Computed values

Task: estimate the r2SCAN+U result for W₂AlNiO₈ in P1, triclinic.
Answer: theoretical least direct gap 1.43 eV

Q: What does HSE06 give for lead orthogermanate in P4₂/mbc, tetragonal?
A: The theoretical least direct gap is 2.97 eV and the theoretical band gap with spin-orbit coupling is 2.89 eV.

Task: estimate the HSE06 result for CrRbGeSe₃ in P2₁/m, monoclinic.
Answer: theoretical least direct gap 1.37 eV

Q: What does HSE06 give for C₁₅H₁₃ClN₄O₄ in P-1, triclinic?
A: The theoretical least direct gap is 3.70 eV and the theoretical band gap with spin-orbit coupling is 3.64 eV.

Q: What does r2SCAN+U give for VMg₅O₆ in C2/m, monoclinic?
A: The theoretical least direct gap is 2.65 eV.

Q: What does HSE06 give for SnPd₃O₈ in C2/m, monoclinic?
A: The theoretical least direct gap is 2.86 eV.

Task: estimate the HSE06 result for Ga₆Sr₅O₁₄ in P2₁/c, monoclinic.
Answer: theoretical least direct gap 4.76 eV

Q: What does HSE06 give for MnHgNaCl₅ in C2/c, monoclinic?
A: The theoretical least direct gap is 3.22 eV and the theoretical band gap with spin-orbit coupling is 3.20 eV.

Task: estimate the HSE06 result for C8H16O4 in I4.
Answer: theoretical least direct gap 8.21 eV and theoretical band gap with spin-orbit coupling 8.10 eV

Q: What does HSE06 give for TlZnSbF6 in P3?
A: The theoretical least direct gap is 5.64 eV, the theoretical band gap with spin-orbit coupling is 5.18 eV and the theoretical least direct gap with spin-orbit coupling is 5.48 eV.

Q: What does HSE06 give for ScSbTe₃ in Pnma, orthorhombic?
A: The theoretical least direct gap is 1.18 eV and the theoretical band gap with spin-orbit coupling is 0.95 eV.

Task: estimate the HSE06 result for Bi₂Mg₂Ba in P-3m1, trigonal.
Answer: theoretical least direct gap 1.06 eV